{"compound": "RbKZnSe", "space_group": "No. 216", "method": "GGA-PBEsol", "cell volume V [Å³]": 502.9, "number of formula units Z": 4, "volume per atom [Å³]": 31.43}
{"compound": "LaZr3N4", "space_group": "P63/mmc", "method": "r²SCAN", "cell volume V [Å³]": 212.2, "number of formula units Z": 2}
{"compound": "RhCo2", "space_group": "No. 187", "method": "GGA-PBE", "cell volume V (Z = 4) [Å³]": 147.0}
{"compound": "rock-salt SrS", "method": "r²SCAN", "cell volume V (Z = 4) [Å³]": 221.2}
{"compound": "CaBe2CS", "space_group": "No. 156", "method": "revPBE", "cell volume V [Å³]": 66.41, "number of atoms in the cell": 5, "volume per atom [Å³]": 13.28}
{"compound": "Ru3Ni2", "space_group": "No. 71", "method": "GGA-PBE", "cell volume V (Z = 2) [Å³]": 127.6, "volume per atom [Å³]": 12.76}
{"compound": "Sc2ZrNi2", "space_group": "P4/mbm", "method": "r²SCAN", "cell volume V [Å³]": 179.7, "number of formula units Z": 2}
{"compound": "SrCaVMnO6", "space_group": "No. 47", "method": "MACE-MPA-0 (machine-learned potential)", "cell volume V (10 atoms) [Å³]": 117.3}
{"compound": "Ca3Cu3Ga6Sn2Si", "space_group": "C2", "method": "r²SCAN", "cell volume V (30 atoms) [Å³]": 587.0}
{"compound": "VNbO4", "space_group": "No. 65", "method": "DFT-LDA", "cell volume V [Å³]": 126.2, "number of atoms in the cell": 12, "volume per atom [Å³]": 10.52}
{"compound": "AgBSe2", "space_group": "C2/c", "method": "PBEsol0", "cell volume V (16 atoms) [Å³]": 340.7}
{"compound": "NdMnPO", "space_group": "P4/nmm", "method": "r²SCAN", "cell volume V [Å³]": 140.0, "number of atoms in the cell": 8, "volume per atom [Å³]": 17.50}
{"compound": "Mg2Zn3CdSe6", "space_group": "No. 1", "method": "GGA-PBEsol", "cell volume V (Z = 1) [Å³]": 294.1}
{"compound": "HfTiSi2O8", "space_group": "No. 71", "method": "PET-OMAD-S (machine-learned potential)", "cell volume V [Å³]": 230.5, "number of formula units Z": 2, "volume per atom [Å³]": 9.605}
{"compound": "MoPt", "space_group": "No. 123", "method": "vdW-DF2", "cell volume V (Z = 1) [Å³]": 33.38, "volume per atom [Å³]": 16.69}
{"compound": "La32O31Se8S16F", "space_group": "No. 25", "method": "r²SCAN", "cell volume V [Å³]": 3615, "number of atoms in the cell": 176}
{"compound": "LiScSeS", "space_group": "No. 160", "method": "r²SCAN", "cell volume V (hexagonal axes) [Å³]": 230.9, "number of formula units Z": 3}
{"compound": "SbTeI", "space_group": "No. 12", "method": "r2SCAN+D4", "cell volume V [Å³]": 435.4, "number of atoms in the cell": 12}
{"compound": "HfBi2", "space_group": "No. 58", "method": "r2SCAN+rVV10", "cell volume V (24 atoms) [Å³]": 634.8}
{"compound": "GaSc5N6", "space_group": "No. 8", "method": "GGA-PBE", "cell volume V [Å³]": 318.5, "number of formula units Z": 2}
{"compound": "Zn3Ga", "space_group": "No. 166", "method": "r²SCAN", "cell volume V (hexagonal axes) [Å³]": 182.3, "number of formula units Z": 3}
{"compound": "Cu2CdTiS2Se2", "space_group": "No. 42", "method": "PET-OMat-S+D3(BJ) (machine-learned potential)", "cell volume V [Å³]": 678.1, "number of formula units Z": 4}
{"compound": "NiRuAl2", "space_group": "I-4m2", "method": "GGA-PBEsol", "cell volume V (8 atoms) [Å³]": 102.3}
{"compound": "Ac4O4Br3Cl", "space_group": "No. 107", "method": "MACE-MPA-0 (machine-learned potential)", "cell volume V [Å³]": 551.9, "number of formula units Z": 2}
{"compound": "ScBAlN3", "space_group": "No. 156", "method": "GGA-PBEsol", "cell volume V (6 atoms) [Å³]": 60.69, "volume per atom [Å³]": 10.11}
{"compound": "Au2CdPbS4", "space_group": "No. 31", "method": "PET-OMat-S (machine-learned potential)", "cell volume V [Å³]": 430.9, "number of atoms in the cell": 16}
{"compound": "CsCdIBr2", "space_group": "No. 123", "method": "DFT-LDA", "cell volume V (Z = 1) [Å³]": 172.9}
{"compound": "AgBiRuO4", "space_group": "No. 1", "method": "r2SCAN+rVV10", "cell volume V (Z = 10) [Å³]": 927.5}
{"compound": "SnMo3Te8", "space_group": "No. 6", "method": "rVV10", "cell volume V (12 atoms) [Å³]": 335.3}
{"compound": "V2Ir3Pt3", "space_group": "No. 6", "method": "r²SCAN", "cell volume V (Z = 1) [Å³]": 113.5}
{"compound": "ordered Mg0.4Cd0.6S0.2Te0.8", "space_group": "No. 160", "method": "rMS-RPBEl", "cell volume V (hexagonal axes) [Å³]": 993.3, "number of atoms in the cell": 30}
{"compound": "Hg3ZnSeTe3", "space_group": "No. 25", "method": "r²SCAN", "cell volume V [Å³]": 257.3, "number of formula units Z": 1}